## Ca6ZrSe8 in Fm-3m, +1.2% biaxial strain in the (111) plane
PET-OMat-S (machine-learned potential) results
volume: 28.1 Å³/atom